When Ti4MoC5 (space group R-3m) is calculated with r2SCAN+DMFT at 600 K with a fixed double counting, the magnetic ions' share of the states at the poorer edge of the gap by DMFT, taken as 0 if there is no gap or a wide band sets it is 0.00 % and the electronic heat capacity coefficient by DMFT is 4.85 mJ/(mol K²).
We ran r2SCAN+DMFT at 600 K with a fixed double counting on orthorhombic Ti₂Cr₄Si₅ (space group Ibam, no. 72) and found that its magnetic ions' share of the states at the poorer edge of the gap by DMFT, taken as 0 if there is no gap or a wide band sets it is 0.00 % and its electronic heat capacity coefficient by DMFT is 18.3 mJ/(mol K²).
We ran PBEsol+DMFT at 600 K with a fixed double counting on cubic Ni₈PdS₈ (space group Fm3̄m, no. 225) and found that its magnetic ions' share of the states at the poorer edge of the gap by DMFT, taken as 0 if there is no gap or a wide band sets it is 0.00 % and its electronic heat capacity coefficient by DMFT is 51.7 mJ/(mol K²).
When cubic CoBe₄Ga (space group F4̄3m, no. 216) (double counting: fixed, bands: r2scan, kelvin: 600) is calculated with r2SCAN+DMFT at 600 K with a fixed double counting, the magnetic ions' share of the states at the poorer edge of the gap by DMFT, taken as 0 if there is no gap or a wide band sets it is 0.00 % and the electronic heat capacity coefficient by DMFT is 3.6 mJ/(mol K²).
We ran r2SCAN+DMFT at 600 K with a fixed double counting on cubic La₁₂Co₆Cu (space group Im3̄, no. 204) and found that its magnetic ions' share of the states at the poorer edge of the gap by DMFT, taken as 0 if there is no gap or a wide band sets it is 0.00 % and its electronic heat capacity coefficient by DMFT is 53.8 mJ/(mol K²).
We ran PBEsol+DMFT at 600 K with a fixed double counting on tetragonal Ti₂NbZn (space group I4/mmm, no. 139) and found that its magnetic ions' share of the states at the poorer edge of the gap by DMFT, taken as 0 if there is no gap or a wide band sets it is 0.00 % and its electronic heat capacity coefficient by DMFT is 13.52 mJ/(mol K²).
We ran PBEsol+DMFT at 600 K with a fixed double counting on orthorhombic Sc₆Ni₂Pd (space group Immm, no. 71) and found that its magnetic ions' share of the states at the poorer edge of the gap by DMFT, taken as 0 if there is no gap or a wide band sets it is 0.00 % and its electronic heat capacity coefficient by DMFT is 19.62 mJ/(mol K²).
We ran PBEsol+DMFT at 600 K with a fixed double counting on cubic Ni₅CoS₈ (space group F4̄3m, no. 216) and found that its magnetic ions' share of the states at the poorer edge of the gap by DMFT, taken as 0 if there is no gap or a wide band sets it is 0.00 % and its electronic heat capacity coefficient by DMFT is 24.1 mJ/(mol K²).
When hexagonal Ti₁₀Al₃Sb₃ (space group P6̄2m, no. 189) is calculated with r2SCAN+DMFT at 600 K with a fixed double counting, the magnetic ions' share of the states at the poorer edge of the gap by DMFT, taken as 0 if there is no gap or a wide band sets it is 0.00 % and the electronic heat capacity coefficient by DMFT is 30.98 mJ/(mol K²).
We ran r2SCAN+DMFT at 600 K with a fixed double counting on tetragonal LaThCo₄B₄ (space group P4/mmm, no. 123) (double counting: fixed, bands: r2scan, kelvin: 600) and found that its magnetic ions' share of the states at the poorer edge of the gap by DMFT, taken as 0 if there is no gap or a wide band sets it is 0.00 % and its electronic heat capacity coefficient by DMFT is 7 mJ/(mol K²).
We ran r2SCAN+DMFT at 600 K with a fixed double counting on hexagonal LaNiSb (space group P6₃/mmc, no. 194) and found that its magnetic ions' share of the states at the poorer edge of the gap by DMFT, taken as 0 if there is no gap or a wide band sets it is 0.00 % and its electronic heat capacity coefficient by DMFT is 2.73 mJ/(mol K²).
We ran r2SCAN+DMFT at 600 K with a fixed double counting on Fe7CoB16 (space group Pm) (double counting: fixed, bands: r2scan, kelvin: 600) and found that its magnetic ions' share of the states at the poorer edge of the gap by DMFT, taken as 0 if there is no gap or a wide band sets it is 0.00 % and its electronic heat capacity coefficient by DMFT is 22 mJ/(mol K²).